## rhombohedral GeSe in R3m, neutral Cu interstitial, 32-atom cell
PBEsol results
calculated gap between filled and empty levels: 0.000 eV

## InCuO2(11-20) in P3m1, No. 156, 6.9 Å thick
PBEsol results
mean distance to the nearest neighbour: 1.963 Å
distance between the film's outermost nuclei: 5.446 Å
shortest distance between two atoms: 1.836 Å

## SnSrNa2Te4 in I-42m, No. 121
r2SCAN+rVV10 results
volume: 35 Å³ per atom

## CaBiI in P21/m
r2SCAN+rVV10 results
volume: 32 Å³ per atom

## InSc2N3 in P-3m1, No. 164
r2SCAN results
shear modulus (Hill average): 130.6 GPa
Young's modulus (Hill average): 323.1 GPa
elastic constant C11: 412.1 GPa
elastic constant C12: 112.5 GPa
elastic constant C13: 97.45 GPa

## 2H-MnBaO3 in P6_3/mmc, No. 194
PBEsol+DMFT at 600 K results
magnetic ions' share of the states at the poorer edge of the gap by DMFT, taken as 0 if there is no gap or a wide band sets it: 65 %
mean lasting moment of the Mn atoms by DMFT: 2.9 μB

## ordered Ga0.5Al0.5Se in R3m, No. 160, gap: HSE06, wavelength: 589, thickness: 500
r2SCAN results
calculated Kane energy of the transition across the least direct gap: 2.88 eV

## MnUSbN in P4/nmm, No. 129
r2SCAN+rVV10 results
formation energy: -1.0 eV per atom

## FeRb5O4 in Pmn2_1, No. 31
r2SCAN results
largest atomic moment: 3.62 μB
magnetisation: 0.00 T
lead of parallel spins over the best other order: -2 meV per magnetic atom

## TeO2 in Fdd2, No. 43
a fit to the RPA's screening (on r2SCAN's bands) results
inverse range of the screening: 1.31 Å⁻¹

## AgCsO in Cmcm, No. 63
PBEsol results
net magnetic moment: 0.0 μB per atom

## Os2Zr in P6_3/mmc, No. 194
PBE results
net magnetic moment: 0.0 μB per atom